* trigonal Sr3Hf2TiO9 in P-3m1: SevenNet-0 (machine-learned potential) conventional cell volume 202.9 Å³, number of atoms in the cell 15, volume per atom 13.53 Å³